[r2SCAN+rVV10] Y8InS4 (I4/m): E above hull = 80 meV/atom, atomisation energy per atom = 5.30 eV atom⁻¹, electronic DOS g(E_F) = 0.46 per eV per atom, unrenormalised electronic heat capacity coefficient = 14.0 mJ/(mol K²), density = 4.83 g cm⁻³
[PBEsol+DMFT] CoIr5 (P4/mmm): electronic specific-heat coefficient γ = 27.852 mJ/(mol K²)
[r2SCAN+rVV10] Se2Te (R-3m): entropy of lattice vibrations at 50 K = 24.6 J/(mol K), entropy of lattice vibrations at 100 K = 59.4 J/(mol K), entropy of lattice vibrations at 200 K = 105.3 J/(mol K), entropy of lattice vibrations at 298 K = 134.1 J/(mol K), entropy of lattice vibrations at 600 K = 185.7 J/(mol K), entropy of lattice vibrations at 1000 K = 223.8 J/(mol K)
[r²SCAN] AgTh2 (I4/mcm): E above hull = 16 meV/atom, atomisation energy per atom = 4.98 eV atom⁻¹, electronic DOS g(E_F) = 1.24 per eV per atom, unrenormalised electronic heat capacity coefficient = 8.79 mJ/(mol K²), density = 11.3 g cm⁻³, formation energy per atom including spin-orbit coupling = -0.069 eV atom⁻¹
[r²SCAN] B2Ta (I41/amd): constant-volume heat capacity at 50 K = 7.5 J/(mol K), constant-volume heat capacity at 100 K = 18.6 J/(mol K), constant-volume heat capacity at 200 K = 35.7 J/(mol K), constant-volume heat capacity at 298 K = 49.5 J/(mol K), constant-volume heat capacity at 600 K = 66.6 J/(mol K), constant-volume heat capacity at 1000 K = 71.7 J/(mol K); vs experiment: B2Ta (P6/mmm): heat capacity 11.5 cal/(mol K)
[PBEsol, harmonic] CdCo5In10 (P2/m): PBEsol first phonon gap edge ratio (upper/lower, 1 if gapless) = 1, harmonic ZPVE at the GGA-PBEsol level = 24.6 meV/atom, harmonic lattice entropy at 298 K from PBEsol phonons = 640 J/(mol K)
[PBEsol+DMFT] 3R-NbSe2: electronic specific-heat coefficient γ = 7.887 mJ/(mol K²); vs experiment: NbSe2 (2H, P63/mmc): Sommerfeld coefficient 18.51 mJ/(mol K²)
[r²SCAN] AgIn2Y (I4/mmm): E above hull = 2 meV/atom, atomisation energy per atom = 3.41 eV atom⁻¹, electronic DOS g(E_F) = 0.31 per eV per atom, unrenormalised electronic heat capacity coefficient = 2.92 mJ/(mol K²), density = 7.70 g cm⁻³
[r2SCAN+U] O4WY (C2): constant-volume heat capacity at 50 K = 16.8 J/(mol K), constant-volume heat capacity at 100 K = 47.4 J/(mol K), constant-volume heat capacity at 200 K = 91.2 J/(mol K), constant-volume heat capacity at 298 K = 114.0 J/(mol K), constant-volume heat capacity at 600 K = 138.6 J/(mol K), constant-volume heat capacity at 1000 K = 145.2 J/(mol K)
[r²SCAN] O4PtRh (Cmmm): E above hull = 14 meV/atom, atomisation energy per atom = 4.52 eV atom⁻¹, electronic DOS g(E_F) = 0.39 per eV per atom, unrenormalised electronic heat capacity coefficient = 5.46 mJ/(mol K²), density = 9.42 g cm⁻³, formation energy per atom including spin-orbit coupling = -0.796 eV atom⁻¹
[GGA-PBEsol] Mo2TaZr (Fm-3m): lowest zone-center optical phonon frequency (negative if imaginary) = 176.0 cm-1, average linear CTE at 300 K = 6.829 10⁻⁶/K, Grüneisen parameter at 300 K = 1.746, Cp (300 K) = 98.88 J/(mol K), absolute entropy at 298.15 K = 137.24 J/(mol K)
[r²SCAN] langasite-type Ba3Ga3O14Si2Ta: constant-volume heat capacity at 50 K = 87 J/(mol K), constant-volume heat capacity at 100 K = 200 J/(mol K), constant-volume heat capacity at 200 K = 340 J/(mol K), constant-volume heat capacity at 298 K = 423 J/(mol K), constant-volume heat capacity at 600 K = 520 J/(mol K), constant-volume heat capacity at 1000 K = 552 J/(mol K)
[r²SCAN] inverse perovskite InNTi3: constant-volume heat capacity at 50 K = 21.0 J/(mol K), constant-volume heat capacity at 100 K = 58.0 J/(mol K), constant-volume heat capacity at 200 K = 93.0 J/(mol K), constant-volume heat capacity at 298 K = 107.0 J/(mol K), constant-volume heat capacity at 600 K = 119.5 J/(mol K), constant-volume heat capacity at 1000 K = 123.0 J/(mol K)
[r²SCAN] Sc3Mg2Cu (P4/mmm): E above hull = 14 meV/atom, atomisation energy per atom = 3.34 eV atom⁻¹, electronic DOS g(E_F) = 0.64 per eV per atom, unrenormalised electronic heat capacity coefficient = 9.06 mJ/(mol K²), density = 3.20 g cm⁻³
[r²SCAN] Ba4CaHf3O12 (Im-3m): E above hull = 125 meV/atom, atomisation energy per atom = 6.42 eV atom⁻¹, electronic DOS g(E_F) = 0.54 per eV per atom, unrenormalised electronic heat capacity coefficient = 25.6 mJ/(mol K²), density = 7.19 g cm⁻³, formation energy per atom including spin-orbit coupling = -3.250 eV atom⁻¹
[r²SCAN] Heusler Ag2InLi: E above hull = 0.0 meV/atom, atomisation energy per atom = 2.65 eV atom⁻¹, electronic DOS g(E_F) = 0.27 per eV per atom, unrenormalised electronic heat capacity coefficient = 2.52 mJ/(mol K²), density = 7.90 g cm⁻³